| crystal | space group | system | theory | remark | result |
|---|---|---|---|---|---|
| Lu-Pt-Cu compound LuPt₂Cu₃ | R3m, rhombohedral | - | DFT-r2SCAN | - | enthalpy of formation -0.59 eV atom⁻¹ |
| Ti-W-Cu compound Ti₃WCu₃ | R3m, rhombohedral | - | DFT-r2SCAN | - | electronic DOS in a window of about ±0.2 eV centered on the Fermi energy 0.856 states/eV per atom |
| Ni-Au-Cu-Sn compound NiAu₂CuSn₂ | Immm, orthorhombic | +2.25% uniaxial strain along [001], other dimensions held | DFT-HSE06 | without LO-TO splitting | highest optical phonon frequency at Γ 176 cm⁻¹ |
| calcite-type iron(III) borate | - | - | r2SCAN+U | without LO-TO splitting | highest optical phonon frequency at Γ 1227 cm⁻¹ |
| Ga₂TeS₂ | I4₁md, tetragonal | holes | HSE06 + spin-orbit coupling | - | Seebeck coefficient α for a doping density of 1e+18/cm³ at 600 K 724 μV K⁻¹; Seebeck coefficient α for a doping density of 1e+19/cm³ at 600 K 526 μV K⁻¹; Seebeck coefficient α for a doping density of 1e+20/cm³ at 600 K 335 μV K⁻¹; Seebeck coefficient α for a doping density of 1e+21/cm³ at 600 K 165 μV K⁻¹ |
| Al2PAs | P3m1 | +2.4% biaxial strain in the (0001) plane, other dimensions held | DFT-r2SCAN | - | average nearest-neighbor distance ⟨d_NN⟩ 2.427 Å; min. P–1NN distance 2.398 Å; longest P–neighbour distance in the first coordination sphere 2.440 Å |
| KTa₀.₇₅Nb₀.₂₅O₃/AgNbO₃ interface grown on AgNbO₃(001) | - | - | a dielectric-dependent hybrid + spin-orbit coupling | - | E_v(KTa₀.₇₅Nb₀.₂₅O₃) - E_v(AgNbO₃) -0.924 eV; computed E_g(KTa₀.₇₅Nb₀.₂₅O₃) 3.53 eV; computed E_g(AgNbO₃) 2.26 eV |
| ordered InAs₀.₂Sb₀.₈ | R3m, rhombohedral | +4.5% biaxial strain in the (0001) plane | DFT-r2SCAN | - | electronic DOS in a window of about ±0.2 eV centered on the Fermi energy 0.055 states/eV per atom; strain energy 37.16 meV atom⁻¹; mean in-plane stress (negative in compression) 3.650 GPa |
| Ca-Mg-Ag compound CaMgAg | P6̄2m, hexagonal | - | DFT-r2SCAN | - | unscreened plasma energy of the conduction electrons 4.78 eV; smallest eigenvalue of the unscreened plasma frequency tensor 4.62 eV; lowest bulk plasmon energy 9.03 eV; negative of the ratio of the real to the imaginary part of the permittivity at 633 nm 2.4; solar energy absorption of an opaque layer 19 %; visible transmittance T_vis at a film thickness of 10 nm 47 % |
| Ta-Nb-Mn compound Ta₄Nb₂Mn₇ | R3̄m, rhombohedral | double counting: fixed, bands: r2scan, kelvin: 600 | r2SCAN+DMFT at 600 K with a fixed double counting | - | spectral weight on magnetic ions normalised to the total at the poorer edge of the DMFT energy gap, assigned 0 if there is no gap or a broad band sets it 0.00 % |
| Bi₆CoO₈(SO₄)₂ | C2, monoclinic | - | r2SCAN+U and HSE06 | - | stiffness matrix element C44 28.5 GPa; stiffness matrix element C55 35.7 GPa; stiffness matrix element C66 19.2 GPa; stiffness matrix element C15 3.0 GPa; stiffness matrix element C25 -2.7 GPa; stiffness matrix element C35 -1.8 GPa |
| Os₃Pt/amorphous ZrO₂ interface | - | - | DFT-r2SCAN | a learned potential made the glass; this method failed a lab check: effective work function on HfO₂ | effective workfunction Φ_eff 4.596 eV |
| K₃BiF₈ (potassium bismuth fluoride) | C2/c, monoclinic | - | DFT-r2SCAN | - | zz component of the Bi electric-field-gradient tensor in its principal axis system 11.7 ×10²¹ V/m²; asymmetry parameter η of the Bi EFG tensor 0.44; magnitude of C_Q(Bi) 119 MHz; highest Bi NQR frequency 19.6 MHz |
| InAsS₄ | I4̄, tetragonal | vacancy on the As sublattice | r2SCAN+rVV10 with HSE06 band edges | further charges may be stable | trap level E_t − E_v (-1/+1) 1.55 eV; trap depth E_c − E_t (-1/+1) 1.39 eV |
| La₂Al₂I (lanthanum aluminum iodide) | P6₃/mmc, hexagonal | - | r2SCAN+rVV10 | - | zz component of the La electric-field-gradient tensor in its principal axis system 1.96 ×10²¹ V/m²; asymmetry parameter η of the La EFG tensor 0.00; magnitude of C_Q(La) 9.76 MHz; highest La NQR frequency 2.09 MHz; zz component of the Al electric-field-gradient tensor in its principal axis system -0.14 ×10²¹ V/m²; asymmetry parameter η of the Al EFG tensor 0.00 |
| Ti₃Nb₃Ge₄ (titanium niobium germanide) | Amm2, orthorhombic | - | DFT-r2SCAN | - | Ge 4p electron count per atom (filled states) 3.0; E_F-referenced center of mass of the occupied Ge 4p partial DOS -3.61 eV |
| In₂Al₅As₇ (indium aluminum arsenide) | I4̄m2, tetragonal | - | DFT-PBEsol | - | C13 51.52 GPa; C33 96.82 GPa; C44 45.44 GPa; Hill-averaged Poisson ratio 0.278; empirical-model Hv 5.302 GPa; longitudinal wave velocity of the polycrystalline aggregate 5.121 km s⁻¹ |
| ZrTiSb (zirconium titanium antimonide) | P4/nmm, tetragonal | - | DFT-r2SCAN | - | unsigned on-site spin magnetic moment (Ti, w/ SOC) 0.50 μ_B |
| Ru2TaSn | I4/mmm | - | DFT-r2SCAN | - | stiffness matrix element C11 370 GPa; stiffness matrix element C12 156 GPa; stiffness matrix element C13 170 GPa; stiffness matrix element C33 393 GPa; stiffness matrix element C44 100 GPa; stiffness matrix element C66 19.9 GPa |
| CaRh₃C (calcium rhodium carbide) | Pm3̄m, cubic | - | DFT-r2SCAN | - | mean-field transition temperature T_MF 43 K; Weiss temperature 43 K; magnon bandwidth 250 meV |
| La-Pd-Zn compound LaPd₉Zn₃ | C2/m, monoclinic | - | DFT-r2SCAN | - | optical absorption per unit volume of a small spherical particle in water between 400 and 700 nm 16 μm²/μm³; optical absorption per unit volume of a small spherical particle in water between 700 and 1350 nm 5.6 μm²/μm³ |
| YTaO₄(001)/WS₂(0001) junction | - | - | r2SCAN+rVV10 | - | interfacial work of separation 0.323 J m-2; shortest interfacial contact distance 2.90 Å; interface dipole Δ 0.0893 eV |
| RhV3S8 | C2 | - | r2SCAN+rVV10 | - | avg. Bader charge (Rh) 0.51 e; avg. Bader charge (V) 1.57 e; avg. Bader charge (S) -0.65 e |
| La-Pd-In compound La₂Pd₃In₅ | Cmc2₁, orthorhombic | - | DFT-r2SCAN | - | plasma frequency 2.97 eV; Fermi-surface rms average of v_F 3.80 ×10⁵ m/s; product of electrical resistivity ρ and carrier mean free path λ 22.7 ×10⁻¹⁶ Ω m²; smallest principal plasma frequency 2.08 eV; largest principal value of ω_p 4.00 eV; figure of merit ρλ along the optimal transport axis 13.2 ×10⁻¹⁶ Ω m² |